{"compound": "(103) tetragonal NaCdP surface", "space_group": "P4/nmm, no. 129", "method": "r2SCAN meta-GGA", "surface energy γ [J m⁻²]": 0.48}
{"compound": "(116) tetragonal AgAu₇Al₂ surface", "space_group": "I4/mmm, no. 139", "method": "r2SCAN meta-GGA", "surface energy γ [J m⁻²]": 0.92}
{"compound": "PdCu5Al2", "space_group": "Pbam", "system": "(041) surface", "method": "r2SCAN meta-GGA", "surface energy γ [J m⁻²]": 1.46}
{"compound": "(01-12) rhombohedral DyGaO₃ surface", "space_group": "R3m, no. 160", "method": "r2SCAN meta-GGA", "remark": "may be polar", "surface energy γ [J m⁻²]": 1.34}
{"compound": "Ca2Zn3Pb6", "space_group": "Cmcm", "system": "(021) surface", "method": "r2SCAN meta-GGA", "surface energy γ [J m⁻²]": 0.47}
{"compound": "(312) cubic V₆CoNi surface", "space_group": "Pm-3, no. 200", "system": "non-spin-polarized", "method": "r2SCAN meta-GGA", "surface energy γ [J m⁻²]": 3.15}
{"compound": "(11-1) monoclinic CaLaMgTaO₆ surface", "space_group": "P2₁, no. 4", "method": "r2SCAN meta-GGA", "surface energy γ [J m⁻²]": 1.40}
{"compound": "Fe4Co", "space_group": "I4/mmm", "system": "(112) surface", "method": "r2SCAN meta-GGA", "surface energy γ [J m⁻²]": 2.81}
{"compound": "(110) orthorhombic Hf₃PtN surface", "space_group": "Pnma, no. 62", "method": "r2SCAN meta-GGA", "surface energy γ [J m⁻²]": 2.30}
{"compound": "(100) tetragonal BaPdGeSi₂ surface", "space_group": "I4mm, no. 107", "system": "8.8 Å slab", "method": "r2SCAN meta-GGA", "surface energy γ [J m⁻²]": 0.78}
{"compound": "SiBr2Cl2", "space_group": "P21/c", "system": "(001) surface", "method": "r2SCAN+rVV10", "surface energy γ [J m⁻²]": 0.10}
{"compound": "(10-12) hexagonal Cs₆K₃AlSb₄ surface", "space_group": "P6₃/mmc, no. 194", "system": "outermost layer a half layer of Cs, subsurface Sb, 2 K, Cs, 2 Cs, K, Al, 2 Cs, 2 Sb and 2 Sb", "method": "r2SCAN+rVV10", "surface energy γ [J m⁻²]": 0.29}
{"compound": "(110) tetragonal W₅Mo₃ surface", "space_group": "P4/mmm, no. 123", "system": "8.9 Å slab", "method": "DFT (PBEsol)", "surface energy γ [J m⁻²]": 3.42}
{"compound": "(0001) rhombohedral Mg₃Au₂Ag₂ surface", "space_group": "R-3m, no. 166", "system": "20.1 Å slab", "method": "r2SCAN meta-GGA", "surface energy γ [J m⁻²]": 0.97}
{"compound": "(20-1) monoclinic C₁₀H₁₄N₂O₈P₂Zn₂ surface", "space_group": "P2₁/c, no. 14", "system": "outermost layer H (out of C₂H), subsurface O (out of CH₂O₂), H (out of HNO), P (out of CP), HO (out of ZnCH₃O), ZnCH₂ (out of ZnCH₃O), C (out of CP), NO (out of HNO), CH₂O (out of CH₂O₂), C₂H, 2 C (out of C₂H) and CH₂O₂", "method": "r2SCAN+rVV10", "surface energy γ [J m⁻²]": 0.30}
{"compound": "Ag4TeSe5", "space_group": "I4/m", "system": "(110) surface, ending in AgSe over Se", "method": "r2SCAN meta-GGA", "surface energy γ [J m⁻²]": 0.41}
{"compound": "(110) cubic PdSnSe surface", "space_group": "P2₁3, no. 198", "method": "r2SCAN meta-GGA", "surface energy γ [J m⁻²]": 0.82}
{"compound": "(0001) hexagonal Pd₃Ag surface", "space_group": "P6₃/mmc, no. 194", "system": "9.1 Å slab", "method": "r2SCAN+rVV10", "remark": "doubtful: it includes the strain energy of another functional's geometry", "surface energy γ [J m⁻²]": 1.61}
{"compound": "Fe3PtN", "space_group": "Pm-3m", "system": "(110) surface", "method": "r2SCAN meta-GGA", "surface energy γ [J m⁻²]": 2.01}
{"compound": "(310) orthorhombic YAl₂N₃ surface", "space_group": "Cmc2₁, no. 36", "method": "r2SCAN meta-GGA", "surface energy γ [J m⁻²]": 1.91}
{"compound": "(310) tetragonal Ti₄Ni₄Ge₇ surface", "space_group": "I4/mmm, no. 139", "system": "non-spin-polarized", "method": "DFT (PBEsol)", "surface energy γ [J m⁻²]": 1.75}
{"compound": "(001) tetragonal LiMgMn₂GeAs surface", "space_group": "P4/nmm, no. 129", "method": "r2SCAN meta-GGA", "surface energy γ [J m⁻²]": 0.51}
{"compound": "ScFeGe", "space_group": "P-62m", "system": "(21-31) surface", "method": "r2SCAN meta-GGA", "surface energy γ [J m⁻²]": 1.65}
{"compound": "(170) orthorhombic Cd₄ZnO₅ surface", "space_group": "Cmc2₁, no. 36", "method": "r2SCAN+rVV10", "surface energy γ [J m⁻²]": 1.04}